When hexagonal LiY3SiS7 in P63, hexagonal is calculated with r²SCAN, the mn* parallel to the (001) plane is 1.0 m_e and the electron m* (∥ c) is 0.74 m_e.

When the P 2p photoelectron line of tetragonal SrAg2P4O12 in P4/nbm, tetragonal (reference: CoP, in space group 62) is calculated with r²SCAN, the BE relative to the VBM is 132.89 eV, the shift in binding energy is 3.39 eV, the ΔBE (initial-state contribution) is 0.68 eV and the BE shift due to core-hole screening is 2.71 eV.

We ran r²SCAN on monoclinic SrCaLaSbO6 in Pc, monoclinic (remark: signs depend on the cell's orientation) and found that its linear EO (Pockels) coefficient r62 is -1.08 pm/V, its linear EO (Pockels) coefficient r53 is -1.03 pm/V, its linear EO (Pockels) coefficient r33 is -0.62 pm/V and its linear EO (Pockels) coefficient r21 is -0.42 pm/V.

We ran r²SCAN on Zr2TiZn2 in Cmmm and found that its calculated Eg is 0.00 eV.

When orthorhombic Ba2TaN3 (barium tantalum nitride) in Cmce, orthorhombic is calculated with r²SCAN shifted to the HSE06 gap, the static index of refraction (electronic only) is 2.37, the high-frequency dielectric constant ε∞ is 5.61, the refractive index at 589 nm is 2.51, the Δn (long-wavelength limit) is 0.093, the birefringence at a wavelength of 589 nm is 0.104 and the νd is 11.

We ran r²SCAN on a neutral oxygen vacancy defect (v_{O}) in orthorhombic BaNb8O14 (barium niobium oxide) in Pbam, orthorhombic (site 4h at 0.23 0.68 0.5, O-rich) and found that its defect formation energy is 5.08 eV.

We ran HSE06 with spin–orbit coupling on electrons as charge carriers in hexagonal yttrium orthoscandate in P63/mmc, hexagonal and found that its Seebeck coefficient α for a doping density of 1e+18/cm³ at 600 K is -692 μV/K, its Seebeck coefficient α for a doping density of 1e+19/cm³ at 600 K is -493 μV/K, its Seebeck coefficient α for a doping density of 1e+20/cm³ at 600 K is -295 μV/K and its Seebeck coefficient α for a doping density of 1e+21/cm³ at 600 K is -103 μV/K.

We ran TM on orthorhombic BaAu2P4 (barium gold phosphide) in Fddd, orthorhombic and found that its calculated Eg is 0.23 eV.

When monoclinic Ca7TaSi2N9 in P21/m, monoclinic is calculated with r²SCAN, the Vzz(Ta) is 35.2 ×10²¹ V/m², the Ta quadrupolar asymmetry parameter ηQ is 0.14, the abs(CQ) for Ta is 2696 MHz and the highest-frequency Ta NQR line is 576 MHz.

When a neutral antimony vacancy defect (v_{Sb}) in tetragonal In3SbSe2 in I4/mmm, tetragonal (30-atom cell, from the pure elements) is calculated with GGA-PBEsol, the defect formation energy is 1.04 eV.

When the (100) surface of Ca3Ga2P4 in C2/c (ending in half a plane of Ca over P) is calculated with r²SCAN, the direction-averaged surface stress (tensile positive) is 0.6 N/m.

When cubic Zr3Al3N (zirconium aluminum nitride) in Fd-3m, cubic is calculated with HSE, the formation energy from the elements is -0.93 eV/atom.

When a (01-12) slab of rhombohedral Ca4RuO6 (calcium ruthenium oxide) in R-3c, rhombohedral (terminated by a half layer of Ca, with O beneath) is calculated with r²SCAN (remark: The ionisation energy lies outside the usual range, so it may be wrong), the magnetization integrated within the sphere around each topmost Ru atom is 1.07 Bohr magnetons.

We ran r²SCAN+rVV10 on the (319) surface of Al9Sb7Te3 in Cm and found that its surface energy per unit area is 0.65 J m-2.

When baddeleyite titania (+3% uniaxial strain along [010], other dimensions held) is calculated with GGA-PBEsol, the calculated Eg is 2.13 eV. When unstrained TiO2 (tetragonal) is measured, the band gap is 3.1 eV.

When the titanium–vacancy complex (Ti_{Ga}–v_{O}) in monoclinic gallia is calculated with r²SCAN, the trap level Et − Ev (3+/+) is 1.65 eV and the trap level Et − Ev (+/0) is 2.77 eV.

When orthorhombic Sr4RhTaO8 (strontium rhodium tantalum oxide) in Cmmm, orthorhombic is calculated with r²SCAN, the Pugh's ductility index (B/G) is 1.85, the longitudinal sound velocity is 6.16 km/s, the transverse elastic wave velocity vt is 3.45 km/s, the average sound velocity is 3.84 km/s, the ΘD is 474 K and the minimum phonon thermal conductivity is 1.2 W/m·K.

We ran r²SCAN with HSE06 band edges on Sc3Si5/AlSb (001) (remark: this method failed a lab check: a barrier's change between two contacts on one III–V crystal; this method failed a lab check: a barrier's change between two nitrides or other such compounds on Si or Ge) and found that its barrier height ΦBn is 0.73 eV and its barrier height ΦBp is 0.85 eV.

When monoclinic intermetallic Sr5Pt2Zn5 in C2/m, monoclinic is calculated with r²SCAN, the imaginary part of the interband dielectric function at 0.5 eV is 68, the imaginary part of the interband dielectric function at 0.75 eV is 51, the imaginary part of the interband dielectric function at 1 eV is 36, the imaginary part of the interband dielectric function at 1.25 eV is 21, the imaginary part of the interband dielectric function at 1.5 eV is 15 and the imaginary part of the interband dielectric function at 2 eV is 8.9.

When tetragonal Cu2TeI4 in I4/m, tetragonal is calculated with r²SCAN with spin–orbit coupling, the valence-band spin-splitting energy is 0.00 meV, the linear-in-k valence-band spin-splitting parameter is 0.00 eV Å, the conduction band spin-splitting energy is 0.00 meV and the CB spin-splitting coefficient α is 0.00 eV Å.

We ran r²SCAN, from the optical spectrum on ScHf2N3 in P-3m1 and found that its Drude plasma frequency is 7.09 eV.

When trigonal CdCoPuO6 (cadmium cobalt plutonium oxide) in P-31c, trigonal is calculated with r²SCAN+U, the VB1–VB2 splitting in the spin channel of the VBM is 0.00 eV.

We ran r²SCAN+rVV10 on rhombohedral Y2BiTe (yttrium bismuth telluride) in R-3m, rhombohedral and found that its bulk modulus is 64 GPa.

We ran HISS on Li6YLuSb4 in C2/m and found that its mean atomic volume is 20.9 Å³/atom.